compound & symmetry & theory & result \\
\hline
LiLaNBr & R3m & DFT (PBEsol) & unit cell volume (hexagonal axes, Z = 3) 250.7 Å³; volume per atom 20.89 Å³ \\
Ca$_{2}$Ir$_{4}$LiSi$_{3}$ & P-4m2 & r2SCAN meta-GGA & unit cell volume 165.5 Å³; number of atoms in the cell 10 \\